LDA predicts that the gallium aluminum arsenide Ga$_3$Al$_2$As$_5$ (R3m) has a conventional cell volume (hexagonal axes) of 667.7 Å³, a number of formula units Z of 3 and a volume per atom of 22.26 Å³.

PBEsol predicts that the hafnium niobium chloride HfNbCl$_6$ (Fm$\bar{3}$m) (remark: doubtful) has a cell volume of 915.8 Å³, a number of atoms in the cell of 32 and a volume per atom of 28.62 Å³.

mBEEF predicts that KBC (P-6m2) has a volume of the unit cell (3 atoms) of 35.11 Å³.

N12 gives the niobium gallium germanide Nb$_6$GaGe (Pm$\bar{3}$) a volume of the conventional unit cell of 134.3 Å³ and a number of formula units Z of 1.

r²SCAN gives the Sr-Mn-Sn compound SrMnSn$_3$ (Pm$\bar{3}$m) (remark: not the ground state) a unit cell volume of 139.0 Å³, a number of atoms in the cell of 5 and a volume per atom of 27.81 Å³.

HSE06 predicts that Ge$_7$Si$_5$ (P31m) has a unit cell volume of 259.2 Å³, a number of atoms in the cell of 12 and a volume per atom of 21.60 Å³.

HSE06 gives the V-Pd compound VPd (P4/nmm) a volume of the conventional unit cell of 56.02 Å³ and a number of formula units Z of 2.

HSE06 gives RbAu$_2$PSe$_4$ (I222) a unit-cell volume of 494.7 Å³ and a number of formula units Z of 2.

PBEsol gives the indium gallium antimonide InGa$_3$Sb$_4$ (Pm) a volume of the unit cell of 239.9 Å³ and a number of formula units Z of 1.

MACE-MPA-0 (machine-learned potential) gives ZnHg$_4$Se$_2$Te$_3$ (I$\bar{4}$m2) a volume of the conventional unit cell of 663.3 Å³ and a number of formula units Z of 2.

MACE-MPA-0 (machine-learned potential) gives BaCaTaNbO$_6$ (F$\bar{4}$3m) a conventional cell volume of 545.8 Å³ and a number of formula units Z of 4.

r2SCAN+D3(BJ) predicts that ZrSSe (R3m) has a unit cell volume (hexagonal axes, Z = 3) of 216.2 Å³.